Calculated properties

r2SCAN + spin-orbit coupling gives p-type transport in Na$_{4}$MgSi$_{2}$Se$_{6}$ (space group C2) a maximum PF/τ at 300 K of 11 ×10¹⁰ W/(m K² s), a maximum PF/τ at 600 K of 17 ×10¹⁰ W/(m K² s) and a maximum PF/τ at 900 K of 19 ×10¹⁰ W/(m K² s).
HSE06 + spin-orbit coupling predicts that electron carriers in InAl$_{2}$As$_{3}$ (space group Cc) has a maximum PF/τ at 300 K of 13 ×10¹⁰ W/(m K² s), a maximum PF/τ at 600 K of 43 ×10¹⁰ W/(m K² s) and a maximum PF/τ at 900 K of 82 ×10¹⁰ W/(m K² s).
HSE06 + spin-orbit coupling predicts that p-type transport in CaZn$_{2}$F$_{6}$ (space group C2/m) has a maximum PF/τ at 300 K of 19 ×10¹⁰ W/(m K² s), a maximum PF/τ at 600 K of 31 ×10¹⁰ W/(m K² s) and a maximum PF/τ at 900 K of 36 ×10¹⁰ W/(m K² s).
r2SCAN + spin-orbit coupling gives p-type transport in Sc$_{2}$GaF$_{9}$ (space group P-3m1) a maximum PF/τ at 300 K of 34 ×10¹⁰ W/(m K² s), a maximum PF/τ at 600 K of 46 ×10¹⁰ W/(m K² s) and a maximum PF/τ at 900 K of 51 ×10¹⁰ W/(m K² s).
HSE06 + spin-orbit coupling predicts that p-type transport in BaYAgSe$_{2}$S (space group Cmcm) has a maximum PF/τ at 300 K of 5.2 ×10¹⁰ W/(m K² s), a maximum PF/τ at 600 K of 15 ×10¹⁰ W/(m K² s) and a maximum PF/τ at 900 K of 29 ×10¹⁰ W/(m K² s).
HSE06 + spin-orbit coupling gives electron carriers in Sr$_{2}$InTaO$_{6}$ (space group C2/m) a maximum PF/τ at 300 K of 6.4 ×10¹⁰ W/(m K² s), a maximum PF/τ at 600 K of 13 ×10¹⁰ W/(m K² s) and a maximum PF/τ at 900 K of 19 ×10¹⁰ W/(m K² s).
r2SCAN + spin-orbit coupling gives p-type transport in ZnBeTe$_{2}$ (space group P-4m2) a peak thermoelectric power factor per relaxation time at 300 K for a thermopower magnitude of 100 μV/K or more of 5.1 ×10¹⁰ W/(m K² s).
HSE06 + spin-orbit coupling predicts that electrons in WMoTe4 (space group Cmm2) has a maximum PF/τ at 300 K of 19 ×10¹⁰ W/(m K² s), a maximum PF/τ at 600 K of 48 ×10¹⁰ W/(m K² s) and a maximum PF/τ at 900 K of 73 ×10¹⁰ W/(m K² s).
HSE06 + spin-orbit coupling gives electrons in Li2PbO3 (space group C2/c) a maximum PF/τ at 300 K of 2.6 ×10¹⁰ W/(m K² s), a maximum PF/τ at 600 K of 7.1 ×10¹⁰ W/(m K² s) and a maximum PF/τ at 900 K of 13 ×10¹⁰ W/(m K² s).
r2SCAN + spin-orbit coupling predicts that electron carriers in MgTe$_{2}$O$_{5}$ (space group Pbcn) has a maximum PF/τ at 300 K of 8.1 ×10¹⁰ W/(m K² s) and a maximum PF/τ at 600 K of 17 ×10¹⁰ W/(m K² s).
HSE06 + spin-orbit coupling predicts that p-type transport in ordered BaSe$_{1.5}$S$_{0.5}$ (space group P1) has a maximum PF/τ at 300 K of 7.7 ×10¹⁰ W/(m K² s), a maximum PF/τ at 600 K of 16 ×10¹⁰ W/(m K² s) and a maximum PF/τ at 900 K of 26 ×10¹⁰ W/(m K² s).
r2SCAN + spin-orbit coupling gives electrons in SrAl4O7 (space group Pmn21) a maximum PF/τ at 300 K of 2.7 ×10¹⁰ W/(m K² s), a maximum PF/τ at 600 K of 7.7 ×10¹⁰ W/(m K² s) and a maximum PF/τ at 900 K of 14 ×10¹⁰ W/(m K² s).
r2SCAN + spin-orbit coupling gives p-type transport in AgZn$_{2}$InS$_{4}$ (space group I-42m) a maximum PF/τ at 300 K of 18 ×10¹⁰ W/(m K² s), a maximum PF/τ at 600 K of 51 ×10¹⁰ W/(m K² s) and a maximum PF/τ at 900 K of 72 ×10¹⁰ W/(m K² s).
HSE06 + spin-orbit coupling gives electron carriers in MnAlSi (space group I4mm) a maximum PF/τ at 300 K of 25 ×10¹⁰ W/(m K² s), a maximum PF/τ at 600 K of 65 ×10¹⁰ W/(m K² s) and a maximum PF/τ at 900 K of 97 ×10¹⁰ W/(m K² s).
HSE06 + spin-orbit coupling predicts that p-type transport in Ca$_{4}$PNSe (space group Cmcm) has a peak thermoelectric power factor per relaxation time at 600 K for a thermopower magnitude of 100 μV/K or more of 20 ×10¹⁰ W/(m K² s).
HSE06 + spin-orbit coupling predicts that p-type transport in 2H-plumbous iodide has a maximum PF/τ at 300 K of 16 ×10¹⁰ W/(m K² s), a maximum PF/τ at 600 K of 43 ×10¹⁰ W/(m K² s) and a maximum PF/τ at 900 K of 63 ×10¹⁰ W/(m K² s).